{"formula": "tin platinum sulfide SnPtS₄", "sg": "P2/m", "xc": "rev-vdW-DF2", "conventional cell volume [Å³]": 125.4, "number of atoms in the cell": 6}
{"formula": "Mn₅Si₃O₁₂", "sg": "Ia3̄d", "xc": "SCAN", "unit-cell volume [Å³]": 1640, "number of formula units Z": 8}
{"formula": "intermetallic ZrVFe", "sg": "Amm2", "xc": "r²SCAN", "volume of the unit cell (24 atoms) [Å³]": 378.5}
{"formula": "BaIrAsO₆", "sg": "P312", "xc": "SOGGA", "unit cell volume [Å³]": 128.9, "number of formula units Z": 1}
{"formula": "indium copper oxide InCuO", "sg": "Cmme", "xc": "SevenNet-l3i5 (machine-learned potential)", "remark": "doubtful: it relaxed to a cell whose proportions differ from the given one's by over 8%", "volume of the conventional unit cell (12 atoms) [Å³]": 211.7}
{"formula": "Ba2Sr2Se3Te", "sg": "I4/mmm", "xc": "PET-MAD-S 1.6+D3(BJ) (machine-learned potential)", "cell volume [Å³]": 559.9, "number of formula units Z": 2}
{"formula": "Cr4MoW3N8", "sg": "P-3m1", "xc": "PBEsol", "remark": "doubtful", "volume of the conventional unit cell [Å³]": 143.1, "number of atoms in the cell": 16, "volume per atom [Å³]": 8.944}
{"formula": "NbW2Mo", "sg": "Pm", "xc": "PBE", "cell volume V (Z = 1) [Å³]": 65.85, "volume per atom [Å³]": 16.46}
{"formula": "intermetallic Ta₂RhAl₃", "sg": "P6₃/mmc", "xc": "rev-vdW-DF2", "volume of the conventional unit cell (Z = 2) [Å³]": 183.2}
{"formula": "δ-hafnium nitride", "xc": "r²SCAN0", "unit-cell volume (Z = 4) [Å³]": 91.84}
{"formula": "cobalt manganese ruthenium nitride CoMn₂RuN₄", "sg": "P1", "xc": "r²SCAN", "unit cell volume (Z = 1) [Å³]": 84.40}
{"formula": "CrB-type calcium monosilicide", "xc": "PET-OMat-S (machine-learned potential)", "unit cell volume [Å³]": 190.3, "number of atoms in the cell": 8}